DFT results

PtAg in Pmmn, no. 59 / DFT-r2SCAN / Ag–Ag nearest-neighbor distance 2.76 Å / Pt–Pt nearest-neighbor distance 2.76 Å
CsCuS3 in C2/c, no. 15 / r2SCAN+rVV10 / S–S nearest-neighbor distance 2.10 Å / nearest-neighbour Cu–S distance 2.27 Å / nearest-neighbour Cs–S distance 3.52 Å
MgMn2Au9 in P4/mmm, no. 123 / DFT-r2SCAN / Au–Au nearest-neighbor distance 2.89 Å / nearest-neighbour Mn–Au distance 2.89 Å / nearest-neighbour Mg–Au distance 2.90 Å
Ho2Pt9Ge3 in C2/c, no. 15 / DFT-r2SCAN / nearest-neighbour Pt–Ge distance 2.45 Å / nearest-neighbour Ho–Pt distance 2.93 Å